Task: estimate the r²SCAN result for orthorhombic GaPt$_{2}$Sc$_{6}$ in Immm.
Answer: g(E$_{F}$) 0.78 per eV per atom

Task: estimate the r²SCAN result for orthorhombic CoMg$_{2}$B$_{6}$ in Pbam.
Answer: g(E$_{F}$) 0.18 per eV per atom

Task: estimate the r²SCAN result for ScPt9Sn2 in P4/mmm.
Answer: g(E$_{F}$) 0.47 per eV per atom

Q: What does r²SCAN give for BaPt2Zn3 in P6/mmm?
A: The g(E$_{F}$) is 0.33 per eV per atom.

Task: estimate the r²SCAN result for hexagonal CaBaSi in P-62m.
Answer: g(E$_{F}$) 0.014 per eV per atom

Q: What does r²SCAN give for orthorhombic Zn$_{10}$MgCa in Pmmm?
A: The g(E$_{F}$) is 0.28 per eV per atom.

Task: estimate the r2SCAN+rVV10 result for monoclinic U$_{2}$MgCs$_{2}$Te$_{6}$ in C2/m.
Answer: g(E$_{F}$) 0.16 per eV per atom

Task: estimate the r²SCAN result for monoclinic HgAgLi$_{3}$ in C2/c.
Answer: g(E$_{F}$) 0.30 per eV per atom

Q: What does r²SCAN give for tetragonal ZnIr$_{5}$Sc$_{2}$B$_{2}$ in P4/mbm?
A: The g(E$_{F}$) is 0.30 per eV per atom.

Task: estimate the r²SCAN result for ZrNiAl5 in P4/mmm.
Answer: g(E$_{F}$) 0.31 per eV per atom

Q: What does r²SCAN give for monoclinic MgCa$_{8}$Sr$_{4}$ in C2/m?
A: The g(E$_{F}$) is 1.15 per eV per atom.

Task: estimate the r2SCAN+rVV10 result for hexagonal MnHo$_{6}$Te$_{2}$ in P-62m.
Answer: g(E$_{F}$) 0.48 per eV per atom

Task: estimate the r²SCAN result for cubic Pt$_{2}$AgS$_{4}$ in Fd-3m.
Answer: g(E$_{F}$) 0.63 per eV per atom

Task: estimate the r²SCAN result for V6IrAl in Pm-3.
Answer: g(E$_{F}$) 0.86 per eV per atom

Task: estimate the r2SCAN+U result for triclinic V$_{9}$NiO$_{15}$ in P-1.
Answer: g(E$_{F}$) 0.21 per eV per atom

Task: estimate the r2SCAN+U result for Ca2LaMn3O9 in Pnma.
Answer: g(E$_{F}$) 0.13 per eV per atom

Q: What does r²SCAN give for monoclinic SnIr$_{2}$P in P2$_{1}$/c?
A: The g(E$_{F}$) is 0.027 per eV per atom.

Q: What does r²SCAN give for NiPt6Ga in P4/mmm?
A: The g(E$_{F}$) is 0.93 per eV per atom.

Q: What does r²SCAN give for tetragonal RhNi$_{3}$Sr$_{2}$Ge$_{4}$ in P-4m2?
A: The g(E$_{F}$) is 0.49 per eV per atom.

Task: estimate the r²SCAN result for orthorhombic AlAu$_{3}$Cu$_{4}$ in Immm.
Answer: g(E$_{F}$) 0.24 per eV per atom

Task: estimate the r²SCAN result for SrAu4 in C2/m.
Answer: g(E$_{F}$) 0.29 per eV per atom

Q: What does r²SCAN give for hexagonal In$_{3}$Cu$_{2}$Y in P6/mmm?
A: The g(E$_{F}$) is 0.33 per eV per atom.

Task: estimate the r²SCAN result for orthorhombic Zn$_{5}$CoY$_{6}$ in Immm.
Answer: g(E$_{F}$) 0.70 per eV per atom

Task: estimate the r²SCAN result for tetragonal PtPdZr$_{4}$ in P4/mcc.
Answer: g(E$_{F}$) 1.03 per eV per atom